Simulation summary

[DFT (r2SCAN)] amorphous Si2N2O, Ru on Si's site, mean over sites (remark: the same calculation in HSE06 failed its lab check in oxides; a learned potential made the glass): trap level E_t − E_v (+/2+) = -0.63 eV, trap level E_t − E_v (0/+) = 0.54 eV, trap level E_t − E_v (−/0) = 1.59 eV, trap level E_t − E_v (2−/−) = 3.04 eV
[DFT (r2SCAN)] tetragonal V₂FeNiIr₂Al₂ [P4̄m2, no. 115]: plasma frequency = 2.65 eV, Fermi velocity v_F (rms) = 2.23 ×10⁵ m/s, ρ_0 × λ = 17.5 ×10⁻¹⁶ Ω m², smallest principal plasma frequency = 2.35 eV, largest principal plasma frequency = 3.15 eV, ρ_0λ along the best axis = 12.4 ×10⁻¹⁶ Ω m²
[HSE06 with spin-orbit coupling, on the junction's k-mesh] orthorhombic Zn₂VN₃ [Cmc2₁, no. 36]: computed band gap of the junction material with spin-orbit coupling = 2.34 eV
[DFT (r2SCAN)] monoclinic Au₆Ge₂Sb [C2/m, no. 12]: plasma frequency = 6.43 eV, Fermi velocity v_F (rms) = 9.52 ×10⁵ m/s, ρ_0 × λ = 12.0 ×10⁻¹⁶ Ω m², smallest principal plasma frequency = 6.28 eV, largest principal plasma frequency = 6.52 eV, ρ_0λ along the best axis = 11.7 ×10⁻¹⁶ Ω m²
[DD-RSH-CAM] β-Ga₂O₃ [C2/m, no. 12], gallium-site magnesium, site 4i at 0.34 0 0.19 (remark: further charges may be stable): trap level E_t − E_v (−/0) = 2.20 eV, trap depth E_c − E_t (−/0) = 3.53 eV; vs experiment: Ga2O3 (β, C2/m): defect level above the valence band = 1.05 eV (for Mg, acceptor, peak specific to Mg doping, approximate, PICTS)
[hybrid DFT (HSE06)] tetragonal Cs₂ThBr₅I [I4mm, no. 107], +0.8% uniaxial strain along [100]: computed E_g = 4.85 eV
[DFT (r2SCAN)] wurtzite AlN, temperature: 300, grain: 20: lattice thermal conductivity along the most conductive direction at room temperature (BTE, r2SCAN) = 349.41 W/(m·K), isotope-pure κ_ph at room temperature, averaged over directions (BTE, r2SCAN) = 337.18 W/(m·K), 4-phonon to total scattering rate ratio for heat-carrying modes (phonon BTE, r2SCAN, 300 K) = 2.0 %, phonon MFP at 50% of cumulative κ_L at room temperature from the Boltzmann transport equation with r2SCAN = 273.3 nm, κ_L along a at room temperature (BTE, r2SCAN) = 349.41 W/(m·K), lattice contribution to the thermal conductivity along b at room temperature (Boltzmann transport, r2SCAN meta-GGA) = 349.41 W/(m·K); vs experiment: thermal conductivity = 250 W/(m K) (ceramic)
[DFT (r2SCAN)] hexagonal Ge₂WN₄ [P6₃/mmc, no. 194]: net spin moment = 0.00 μ_B/atom
[r2SCAN+U and HSE06] rhombohedral Ba₇Mn(BO₃)₆ [R3̄, no. 148]: position of the strongest infrared absorption band = 1111 cm⁻¹, integrated intensity of the strongest infrared absorption band = 7663 km/mol, infrared intensity sum = 27077 km/mol, maximum polar-mode LO frequency ω_LO = 1336 cm⁻¹
[r2SCAN+U] CaLaMn2O6 [Pmn21]: net spin moment = 0.70 μ_B/atom
[r2SCAN with HSE06 band edges] tetragonal Li₈N₂Se [I4₁md, no. 109], nitrogen-site oxygen, in the growth that favours it most (remark: further charges may be stable): defect formation energy ΔH_D,q (q = -1, E_F = E_V) = 5.41 eV
[r2SCAN+U+rVV10 shifted to the HSE06 gap] Rb2WOCl5 [I4mm]: refractive index extrapolated to infinite wavelength = 1.86, high-frequency dielectric constant ε_∞ = 3.47, RI at 589 nm = 1.93, birefringence Δn at long wavelengths = 0.030, optical anisotropy Δn (589 nm) = 0.031, Abbe number = 17
[hybrid DFT (HSE06)] AgScMnCl6 [P312]: frequency of the lowest Γ-point optical mode (negative values denote imaginary frequencies) = 37.38 cm⁻¹
[DFT (r2SCAN)] rhombohedral Sr₃Rh₂O₆ [R3̄c, no. 167]: bulk-to-shear modulus ratio = 2.02, v_l = 5.76 km s⁻¹, transverse wave speed c_T = 3.14 km s⁻¹, average speed of sound = 3.51 km s⁻¹, Debye temperature = 439 K, κ_L,min = 1.2 W/(m·K)
[DFT (r2SCAN)] tetragonal ZrTi₄In₃ [P4/mmm, no. 123]: absorption cross section per particle volume (C_abs/V) for a small sphere immersed in water, 400 to 700 nm = 16 μm²/μm³, absorption cross section per particle volume (C_abs/V) for a small sphere immersed in water, 700 to 1350 nm = 5.0 μm²/μm³
[DFT (r2SCAN)] tetragonal BeZnSn₂As₄ [I4̄2m, no. 121]: maximum thickness-shear electromechanical coupling coefficient k² = 0.1 %, maximum effective transverse piezoelectric coefficient e_31,f = 0.07 C m⁻², maximum harvesting FOM (e_31,f)²/(ε_0ε_r) = 0.04 GPa